crystal  symmetry  system  functional  Tc (anisotropic Eliashberg, r2SCAN, any SOC correction included) [K]
Nb2Mo  I4/mmm  spin-orbit: if heavy  anisotropic Eliashberg theory in r²SCAN  2.8